r2SCAN's bands fitted to HSE06's (with spin-orbit coupling) predicts that Mg3BN3 (space group P4/mmm) has a bandgap of the input band structure (HSE06 with SOC) of 1.26 eV. r2SCAN's bands fitted to HSE06's (with spin-orbit coupling) predicts that ZnCdGe2As4 (space group I-4, no. 82) has a bandgap of the input band structure (HSE06 with SOC) of 0.66 eV. r2SCAN's bands fitted to HSE06's (with spin-orbit coupling) gives In2Se3 (space group Cc, no. 9) (temperature: 600, bands: hse06, carriers: holes, doping: 19) a bandgap of the input band structure (HSE06 with SOC) of 1.43 eV. r2SCAN's bands fitted to HSE06's (with spin-orbit coupling) gives ordered W0.75Mo0.25Te2 (space group P63/mmc, no. 194) (temperature: 900, bands: hse06, carriers: electrons, doping: 19) a bandgap of the input band structure (HSE06 with SOC) of 1.15 eV. r2SCAN's bands fitted to HSE06's (with spin-orbit coupling) gives Sb2Se3 (space group Pnma, no. 62) a bandgap of the input band structure (HSE06 with SOC) of 1.24 eV.